YScMn2Ge2C (space group Cm) | r²SCAN | elastic constant C$_{11}$: 180 GPa | elastic constant C$_{12}$: 62.9 GPa | elastic constant C$_{13}$: 39.8 GPa | elastic constant C$_{22}$: 159 GPa | elastic constant C$_{23}$: 90.0 GPa | elastic constant C$_{33}$: 166 GPa
BiSc$_6$Te$_5$ (space group C2/m) | r2SCAN+rVV10 | elastic constant C$_{46}$: 26.0 GPa
ScTe5 (space group Cmcm) | r2SCAN+rVV10 | elastic constant C$_{44}$: 3.5 GPa | elastic constant C$_{55}$: 21.1 GPa | elastic constant C$_{66}$: 6.0 GPa
BaY2Se4 (space group Pnma) | r2SCAN+rVV10 | elastic constant C$_{11}$: 87.6 GPa | elastic constant C$_{12}$: 32.1 GPa | elastic constant C$_{13}$: 35.3 GPa | elastic constant C$_{22}$: 104 GPa | elastic constant C$_{23}$: 42.8 GPa | elastic constant C$_{33}$: 100 GPa
WMoTeSe3 (space group P3m1) | r2SCAN+rVV10 | elastic constant C$_{11}$: 180 GPa | elastic constant C$_{12}$: 40.2 GPa | elastic constant C$_{13}$: 11.3 GPa | elastic constant C$_{33}$: 47.8 GPa | elastic constant C$_{44}$: 16.5 GPa | elastic constant C$_{14}$: 0.0 GPa
CrSbO$_4$ (space group Cmmm) | r2SCAN+U | elastic constant C$_{11}$: 525 GPa | elastic constant C$_{12}$: 16.1 GPa | elastic constant C$_{13}$: 155 GPa | elastic constant C$_{22}$: 409 GPa | elastic constant C$_{23}$: 139 GPa | elastic constant C$_{33}$: 485 GPa
Sc4Zr3O12 (space group P-1) | r²SCAN | elastic constant C$_{44}$: 94.0 GPa | elastic constant C$_{55}$: 104 GPa | elastic constant C$_{66}$: 95.5 GPa | elastic constant C$_{14}$: -18.1 GPa | elastic constant C$_{15}$: 6.4 GPa | elastic constant C$_{16}$: -4.5 GPa
Co$_2$Sn$_3$Te$_3$ (space group R-3) | r²SCAN | elastic constant C$_{11}$: 150 GPa | elastic constant C$_{12}$: 38.1 GPa | elastic constant C$_{13}$: 48.9 GPa | elastic constant C$_{33}$: 145 GPa | elastic constant C$_{44}$: 63.4 GPa | elastic constant C$_{14}$: 11.6 GPa
Sr$_2$ZnBiN (space group P2$_1$/m) | r2SCAN+rVV10 | elastic constant C$_{44}$: 31.8 GPa | elastic constant C$_{55}$: 24.1 GPa | elastic constant C$_{66}$: 33.5 GPa | elastic constant C$_{15}$: 5.5 GPa | elastic constant C$_{25}$: 1.4 GPa | elastic constant C$_{35}$: 3.4 GPa
ZnAlON (space group Pmc2$_1$) | r²SCAN | elastic constant C$_{11}$: 309 GPa | elastic constant C$_{12}$: 117 GPa | elastic constant C$_{13}$: 95.7 GPa | elastic constant C$_{22}$: 274 GPa | elastic constant C$_{23}$: 117 GPa | elastic constant C$_{33}$: 307 GPa
SrSnO$_3$ (space group R-3) | r²SCAN | elastic constant C$_{11}$: 224 GPa | elastic constant C$_{12}$: 120 GPa | elastic constant C$_{13}$: 73.2 GPa | elastic constant C$_{33}$: 163 GPa | elastic constant C$_{44}$: 49.1 GPa | elastic constant C$_{14}$: 6.7 GPa
Hf$_4$AuSi$_4$ (space group C2/m) | r²SCAN | elastic constant C$_{44}$: 114 GPa | elastic constant C$_{55}$: 87.9 GPa | elastic constant C$_{66}$: 95.1 GPa | elastic constant C$_{15}$: 5.0 GPa | elastic constant C$_{25}$: -0.8 GPa | elastic constant C$_{35}$: 5.0 GPa